Computed values

Calculations on ZnAlON in Pca2_1 with r2SCAN+rVV10 yield a net magnetic moment of 0.00 μB/formula unit.
Calculations on Ti4VN4 in I4/m with r2SCAN yield a net magnetic moment of 1.37 μB/formula unit.
Calculations on Y4Zr3O12 in P-1 with r2SCAN yield a net magnetic moment of 0.00 μB/formula unit.
Calculations on ScCrO4 in I41/amd with r2SCAN+U yield a net magnetic moment of 1.00 μB/formula unit.
With r2SCAN+rVV10, we obtain for Cu4CrSe5 in P-3m1 (remark: the magnetic order is undecided) a net magnetic moment of 2.91 μB/formula unit.
With r2SCAN+rVV10, we obtain for AlCrRh4Ga2 in P4/mmm a net magnetic moment of 0.00 μB/formula unit.
Calculations on IrNi6Ag in P4/mmm with HSE12 (remark: another spin order may be lower) yield a net magnetic moment of 6.60 μB/formula unit.
With r2SCAN, we obtain for LiIr2Si in Fm-3m a net magnetic moment of 0.00 μB/formula unit.
Calculations on Ge3B4O8Te4 in P1 with PBE yield a net magnetic moment of 0.00 μB/formula unit.
Calculations on ZrP2S7 in Fddd with r2SCAN+rVV10 yield a net magnetic moment of 0.00 μB/formula unit.
With r2SCAN, we obtain for ZrCo4Ge6 in I-42m a net magnetic moment of 1.2 μB/formula unit.
Calculations on Pb2LuNbO6 in R3 with r2SCAN yield a net magnetic moment of 0.00 μB/formula unit.
Calculations on KRbCo4Se4 in Cmmm with LDA (remark: another spin order may be lower) yield a net magnetic moment of 3.05 μB/formula unit.
Calculations on Co3Si in Fm-3m with PBEsol+SOC yield a net magnetic moment of 3.71 μB/formula unit.
With r2SCAN, we obtain for Ta2Te in P2_1/m a net magnetic moment of 0.00 μB/formula unit.
Calculations on CdAlSbTe in Cc with HSEsol yield a net magnetic moment of 0.00 μB/formula unit.